[r²SCAN+U] tetragonal Rb₂NaPuOF₅ (I4mm): NN Pu–O separation = 1.94 Å, NN Pu–F separation = 2.24 Å, NN Na–F separation = 2.26 Å, NN Rb–F separation = 3.13 Å
[r²SCAN+rVV10] hexagonal VTe₂ (vanadium(IV) telluride) (P6₃mc), +2.25% (0001) biaxial strain (remark: doubtful): strain energy = 4.647 meV per atom, mean in-plane stress σ_∥ (positive = tensile) = 1.448 GPa
[HISS] Ag6Zn (C2/m): cell volume per atom = 17.3 A^3/atom
[SevenNet-l3i5 (machine-learned potential)] SrSnSb2O8 (C2/m): lowest optical-branch frequency at the BZ center (negative for an imaginary mode) = -34.56 cm^-1